Computed values

Q: What does r2SCAN+U give for Li2Mg2Ni2IrO8 in Cmm2?
A: The net moment per formula unit is 0.00 μB.

Task: estimate the r2SCAN+U result for monoclinic MnSrO2 in C2/m.
Answer: net moment per formula unit 0.00 μB

Q: What does DFT (PBE) give for trigonal lead metaantimonate in P-31m?
A: The net moment per formula unit is 0.00 μB.

Task: estimate the hybrid DFT (HSE06) result for orthorhombic RuTiCa2O6 in Pmm2 (remark: doubtful; another spin order may be lower).
Answer: net moment per formula unit 2.0 μB

Q: What does r2SCAN+rVV10 give for monoclinic MgPbI4 in P2/m?
A: The net moment per formula unit is 0.00 μB.

Task: estimate the DFT (r2SCAN) result for hexagonal MoMn3N4 in P6_3/mmc.
Answer: net moment per formula unit 0.00 μB

Task: estimate the DFT (r2SCAN) result for monoclinic terbium hydroxide in P2/m (remark: 4f moments left out).
Answer: net moment per formula unit 0.00 μB

Q: What does hybrid DFT (HSE06) give for rhombohedral TaCuBiNaO6 in R3?
A: The net moment per formula unit is 0.00 μB.

Q: What does r2SCAN+rVV10 give for monoclinic Zr2CrIn2Se6 in C2/m?
A: The net moment per formula unit is 0.00 μB.

Q: What does hybrid DFT (HSE06) give for orthorhombic AlPtTa in Cmcm?
A: The net moment per formula unit is 0.00 μB.

Q: What does DFT (r2SCAN) give for trigonal Mg2SrAs2 in P-3m1?
A: The net moment per formula unit is 0.00 μB.

Q: What does r2SCAN+rVV10 give for monoclinic ZnHg2Se3 in Cc?
A: The net moment per formula unit is 0.00 μB.